{"formula": "BaSrHfO4", "sg": "I4mm", "xc": "r2SCAN meta-GGA", "calculated least direct gap slope with log volume [eV]": -0.26, "hydrostatic bulk modulus [GPa]": 125}
{"formula": "Cu2BaP2Se6", "sg": "P-1, No. 2", "xc": "r²SCAN+rVV10", "calculated least direct gap slope with log volume [eV]": 1.69, "hydrostatic bulk modulus [GPa]": 25.5}
{"formula": "SrSb2O4", "sg": "C2/m, No. 12", "xc": "r²SCAN+rVV10", "calculated least direct gap slope with log volume [eV]": -0.09, "hydrostatic bulk modulus [GPa]": 18.8}
{"formula": "BaMnSe2", "sg": "P21/c", "xc": "r²SCAN+rVV10", "calculated least direct gap slope with log volume [eV]": 1.47, "log moment slope with log volume": 0.10, "hydrostatic bulk modulus [GPa]": 35.0}
{"formula": "Zn4KSb3O12", "sg": "R3, No. 146", "xc": "r2SCAN meta-GGA", "calculated least direct gap slope with log volume [eV]": -4.87, "hydrostatic bulk modulus [GPa]": 127}
{"formula": "Cd3(SeO3)2(SeO4)", "sg": "P21", "xc": "r2SCAN meta-GGA", "calculated least direct gap slope with log volume [eV]": -1.36, "hydrostatic bulk modulus [GPa]": 48.2}